Simulation summary

Task: estimate the HSE06 result for tetragonal Ba₄Zr₃O₁₀ (I4/mmm).
Answer: volume of the conventional unit cell (Z = 2) 530.4 Å³

Q: What does LDA give for orthorhombic Mg₂CdZnO₄ (Cmmm)?
A: The volume of the conventional unit cell (16 atoms) is 162.6 Å³.

Task: estimate the r2SCAN+rVV10 result for Cs2KHgCl5 (Cmc21).
Answer: volume of the conventional unit cell 1184 Å³ and number of atoms in the cell 36

Task: estimate the HSE06 result for orthorhombic LaIrGe₂ (Cmcm).
Answer: volume of the conventional unit cell (16 atoms) 331.5 Å³

Task: estimate the PBEsol result for Si3BC3N (R3m).
Answer: volume of the conventional unit cell (hexagonal axes) 227.8 Å³ and number of formula units Z 3

Q: What does PBEsol give for SrCd (Pm-3m)?
A: The volume of the conventional unit cell (Z = 1) is 62.99 Å³ and the volume per atom is 31.49 Å³.

Task: estimate the r2SCAN result for orthorhombic Cs₃LiPd₂H₄ (Amm2).
Answer: volume of the conventional unit cell 486.8 Å³ and number of formula units Z 2

Task: estimate the r2SCAN result for cubic MnFe₄Ge₃ (Im-3m) (remark: doubtful).
Answer: volume of the conventional unit cell 198.3 Å³ and number of formula units Z 2

Q: What does PBEsol give for tetragonal SrZn₂P₂ (I4/mmm)?
A: The volume of the conventional unit cell is 193.2 Å³ and the number of atoms in the cell is 10.

Task: estimate the r2SCAN result for orthorhombic Sr₄ZnO₅ (Pca2₁).
Answer: volume of the conventional unit cell 1293 Å³ and number of atoms in the cell 80

Q: What does PBEsol give for tetragonal Zr₄Ti₄Ag₃Hg (I4mm)?
A: The volume of the conventional unit cell (Z = 2) is 450.2 Å³.

Q: What does PBEsol give for orthorhombic Ti₆Ru₅Ir (Immm)?
A: The volume of the conventional unit cell is 340.3 Å³, the number of formula units Z is 2 and the volume per atom is 14.18 Å³.